DFT results

| formula | space group | functional | remark | result |
|---|---|---|---|---|
| Zr2TaNb5S12 | P1, #1 | r²SCAN | - | conventional cell volume 430.4 Å³; number of atoms in the cell 20 |
| La2C2I | C2/c, #15 | r²SCAN | - | conventional cell volume 487.6 Å³; number of formula units Z 4 |
| RbBiS2 | R-3m | r2SCAN+rVV10 | - | unit cell volume (hexagonal axes, 12 atoms) 340.1 Å³ |
| NbS4 | C2/m, #12 | HSEsol | - | unit cell volume (Z = 4) 469.6 Å³ |
| Hf2Mn3Fe | R-3m, #166 | SevenNet-l3i5 (machine-learned potential) | - | conventional cell volume (hexagonal axes) 258.0 Å³; number of formula units Z 3 |
| ZrPtGe | F-43m, #216 | r2SCAN+rVV10 | - | volume of the conventional unit cell (Z = 4) 232.8 Å³ |
| MgCdSn2O6 | Pm, #6 | r²SCAN | - | cell volume V (10 atoms) 140.7 Å³ |
| HfC | P63mc | PET-OMat-S (machine-learned potential) | doubtful: it relaxed to a cell whose proportions differ from the given one's by over 8% | cell volume 123.0 Å³; number of atoms in the cell 8 |
| Ruddlesden-Popper barium orthostannate | I4/mmm, #139 | PET-OMat-S (machine-learned potential) | - | volume of the conventional unit cell (Z = 2) 239.6 Å³ |
| L21 TmAg2In | - | GGA-PBEsol | - | unit cell volume (Z = 4) 327.5 Å³ |
| LiGa | Fd-3m | WC | - | unit cell volume (16 atoms) 238.0 Å³ |
| Cu5Zn | P-3m1, #164 | GGA-PBEsol | - | unit-cell volume 70.62 Å³; number of formula units Z 1 |
| pentatitanium trisilicide (Ti5Si3) | P6_3/mcm, #193 | GGA-PBEsol | - | volume of the unit cell (Z = 2) 240.6 Å³; volume per atom 15.04 Å³ |
| Nb2Cr2C3 | C2/m, #12 | GGA-PBEsol | - | volume of the conventional unit cell (14 atoms) 150.1 Å³ |
| Mg3Y2Cu2 | Cmmm, #65 | HISS+SOC | doubtful: it relaxed to a cell whose proportions differ from the given one's by over 8% | unit cell volume (Z = 2) 316.4 Å³; volume per atom 22.60 Å³ |
| TiPtTe4 | P-3m1, #164 | BEEF-vdW | - | volume of the conventional unit cell 170.0 Å³; number of atoms in the cell 6 |
| MgSnGeO3 | Cm, #8 | SevenNet-l3i5 (machine-learned potential) | doubtful: it relaxed to a cell whose proportions differ from the given one's by over 8% | cell volume V (Z = 4) 423.8 Å³ |
| Cu2GeS2Se | Imm2, #44 | GGA-PBEsol | - | volume of the unit cell 227.3 Å³; number of formula units Z 2 |
| SnGe7 | P3m1, #156 | PET-OMat-S (machine-learned potential) | - | unit cell volume 204.1 Å³; number of formula units Z 1 |
| Th6Bi2Sb | I4/mmm, #139 | r2SCAN+rVV10 | - | cell volume 1122 Å³; number of formula units Z 4; volume per atom 31.18 Å³ |
| MnSiTe3 | R-3, #148 | r2SCAN+rVV10 | - | unit cell volume (hexagonal axes, 30 atoms) 843.3 Å³ |
| MgCdS2 | R-3m | PBE+D3(BJ) | - | cell volume (hexagonal axes) 222.5 Å³; number of atoms in the cell 12 |
| SrGeSSe | P4/mmm, #123 | r2SCAN0 | - | unit-cell volume (Z = 1) 101.9 Å³ |
| Ti3MoSi2 | Fmm2, #42 | r2SCAN+SOC | - | cell volume V 360.9 Å³; number of atoms in the cell 24 |